Crystal & Space group & Functional & Result \\
\hline
Rb2NiH6 & Fm-3m, no. 225 & DD-r2SCANH with spin-orbit coupling & theoretical band gap 6.38 eV \\
NbMoO5Cl & Pm & r2SCAN, of the electrons alone, at long wavelengths & refractive index 2.091; birefringence 0.173 \\
MgB2O4 & P21/c, no. 14 & r2SCAN & volume 7.9 Å³ per atom \\
Br & Cmcm & r2SCAN+D3 & theoretical band gap 0.00 eV \\